Calculated properties

trigonal V$_2$GdRb$_3$O$_8$ (P$\bar{3}$m1, no. 164) was studied in r2SCAN meta-GGA, where its electron mass (in the ab plane) equals 1.2 m_e and its electron mass (along c) equals 3.1 m_e. trigonal Zn$_3$Se$_2$Te (P3m1, no. 156) was studied in r2SCAN meta-GGA, where its electron effective mass equals 0.12 electron masses. trigonal GaB$_2$P$_2$Sb(11$\bar{2}$0) surface (P3m1, no. 156) (9.0 Å slab) was studied in r2SCAN+D4 (remark: doubtful: it includes the strain energy of another functional's geometry), where its surface energy equals 0.97 J/m². SiO$_2$(101) (I$\bar{4}$2d)/hexagonal CdSe(10$\bar{1}$0), coincidence cell 2 was studied in r2SCAN+rVV10, where its work of separation equals 0.0836 J/m², its shortest distance across equals 2.11 Å and its interface dipole equals 0.481 eV. Within r2SCAN + spin-orbit coupling, tetragonal GaAg$_5$Cl$_8$ (I$\bar{4}$, no. 82) is found to have a valence spin splitting of 5 meV, a valence spin splitting coefficient α of 0.06 eV Å and a conduction spin splitting of 0.00 meV. Within HISS, tetragonal Hg$_2$ZnMgS$_4$ (I$\bar{4}$2m, no. 121) is found to have an elastic constant C13 of 59.20 GPa, an elastic constant C33 of 83.15 GPa, an elastic constant C44 of 33.05 GPa, a Poisson's ratio (Hill average) of 0.349, a longitudinal speed of sound in a polycrystal of 4.215 km/s and a transverse speed of sound in a polycrystal of 2.032 km/s. orthorhombic CdH$_2$SBr$_2$ (Cmc2$_1$, no. 36) was studied in r2SCAN+rVV10, where its electrons per atom (filled shells, Cd 4d) equals 10, its band centre from the valence band top (filled shells, Cd 4d) equals -7.28 eV, its electrons per atom (filled shells, H 1s) equals 0.6, its band centre from the valence band top (filled shells, H 1s) equals -5.39 eV, its electrons per atom (filled shells, S 3p) equals 4.4 and its band centre from the valence band top (filled shells, S 3p) equals -3.50 eV. Within r2SCAN meta-GGA, monoclinic IrSiTe (P2$_1$/c, no. 14) is found to have a mean longitudinal polar phonon of 37 meV. Within r2SCAN meta-GGA, the (10-14) surface of LiRuF6 (R-3) (ending in F over F, from the bulk band edges) is found to have a surface electron affinity of 7.18 eV. Within r2SCAN meta-GGA, Tl2VSCl5 (I4mm) is found to have a theoretical band gap of 0.89 eV. Within r2SCAN meta-GGA, cementite-type triiron boride is found to have an elastic constant (C44) of 82.7 GPa, an elastic constant (C55) of 107 GPa and an elastic constant (C66) of 169 GPa. Within r2SCAN meta-GGA, BaBi2Al4O12 (I4/m) (at 300 K) is found to have a median free path (heat carriers) of 63 nm, a median speed (heat carriers) of 2.9 km/s and a median lifetime (heat carriers) of 22 ps. orthorhombic Cd$_2$GeAs$_4$ (Pnma, no. 62) was studied in r2SCAN meta-GGA, where its energy of the cheapest swap of two unlike atoms equals 0.72 eV. rhombohedral LaSrPSe (R3m, no. 160) was studied in DFT (PBEsol), where its bulk modulus equals 58 GPa. tetragonal Ta$_4$TiLa$_4$Tl$_6$O$_{21}$ (P4/m, no. 83) was studied in r2SCAN meta-GGA, where its density equals 7.10 g/cm³, its energy above competing phases equals 106 meV/atom and its cohesive energy equals 6.15 eV/atom. Cu3AuO2 (I4132) (temperature: 300) was studied in Boltzmann equation in PET-MAD, on a structure that the potential relaxed and DFT didn't, where its mean lattice thermal conductivity at 300 K by the Boltzmann equation in a learned potential equals 1.71 W/(m K), its lattice thermal conductivity in its best direction at 300 K by the Boltzmann equation in a learned potential equals 1.71 W/(m K), its lattice thermal conductivity in its worst direction at 300 K by the Boltzmann equation in a learned potential equals 1.71 W/(m K), its ratio of the best direction's lattice thermal conductivity to the worst's at 300 K by the Boltzmann equation in a learned potential equals 1.00, its mean lattice thermal conductivity with one isotope of each element at 300 K by the Boltzmann equation in a learned potential equals 1.73 W/(m K) and its mean width of the phonons, as a share of their frequency, at 300 K by the Boltzmann equation in a learned potential equals 4.41 %. Within HSE06 hybrid DFT, CsIrS2 (R3m) is found to have a formation energy of -0.80 eV per atom. triclinic H$_2$GaBr$_5$ (P1, no. 1) was studied in HSE06+D3(BJ), where its lowest optical phonon at the zone centre (negative if imaginary) equals 33.82 cm⁻¹. Within r2SCAN meta-GGA, trigonal OsAcCaO$_6$ (P312, no. 149) is found to have a states at the Fermi level per eV per atom of its element (Ca 3d) of 0.071, a states at the Fermi level per eV per atom of its element (Ac 6d) of 0.20, a states at the Fermi level per eV per atom of its element (Ac 5f) of 0.061, a states at the Fermi level per eV per atom of its element (Os 5d) of 2.22 and a states at the Fermi level per eV per atom of its element (O 2p) of 0.37. Within rev-vdW-DF2, monoclinic TiS$_2$Br$_2$ (C2/m, no. 12) is found to have a hole mass (harmonic mean over directions) of 2.481 m_e. Within r2SCAN+rVV10, cubic barium dichloride(110) surface (Fm$\bar{3}$m, no. 225) (terminated by half a plane of BaCl$_2$ over BaCl$_2$, from the bulk band edges) is found to have a surface ionization energy of 6.97 eV. Within LDA (VWN), CoIn4 (I4/mmm) is found to have a theoretical band gap of 0.00 eV. rhombohedral GST-124 (R3m, no. 160) was studied in r2SCAN+D4, where its exfoliation energy equals 17.0 meV/Å² and its exfoliation energy without the dispersion term equals 5.96 meV/Å². tetragonal SnSr$_4$S$_5$ (I4, no. 79) (at T = 300 K) was studied in r2SCAN+rVV10, where its cubic forces at classical thermal displacements percent of harmonic equals 20, its four phonon percent of heat carrying phonons scattering equals 19 and its tunnelling percent of conductivity equals 10. Within HSE06 hybrid DFT, orthorhombic C$_7$H$_6$BNO$_2$ (Fdd2, no. 43) is found to have a theoretical least direct gap of 4.52 eV and a theoretical band gap with spin-orbit coupling of 4.50 eV. monoclinic C$_{11}$H$_{12}$NO$_5$P (P2$_1$, no. 4) was studied in r2SCAN+rVV10, where its hole mass (along b) equals 21 m_e and its hole mass (at 24° from the normal to the bc plane) equals 49 m_e. Within r2SCAN meta-GGA, tetragonal Sn$_4$RhNi$_3$La$_2$ (P$\bar{4}$m2, no. 115) is found to have a states at the Fermi level of 0.55 per eV per atom. Within r2SCAN with HSE06 band edges, the $\mathrm{V_{O}}$ defect in orthorhombic dizinc stannate (Cmmm, no. 65) (Wyckoff 4j, (x, y, z) = (0, 0.28, 0.5), defect E$_f$ minimized over growth conditions) (remark: further charges may be stable) is found to have a formation energy with Fermi level at valence band top (charge +2) of -2.71 eV, a formation energy with Fermi level at valence band top (charge +1) of -0.73 eV and a formation energy with Fermi level at valence band top (charge 0) of 1.01 eV. Within r2SCAN meta-GGA, monoclinic RhLi$_4$GeO$_6$ (C2, no. 5) is found to have an energy above hull of 2 meV/atom, a cohesive energy of 4.58 eV/atom and a density of 4.76 g/cm³. Within r2SCAN+rVV10, monoclinic NbInF$_8$ (P2$_1$/c, no. 14) is found to have a volume of 15.7 Å³ per atom. orthorhombic Pd$_5$ZnTa$_4$ (Cmmm, no. 65) was studied in r2SCAN meta-GGA, where its formation energy equals -0.24 eV per atom. Within r2SCAN+rVV10, monoclinic Ni$_3$Sn$_4$(001)/kesterite Cu$_2$ZnGeTe$_4$(001) (remark: this method failed a lab check: work of separation) is found to have a work of separation of 1.32 J/m².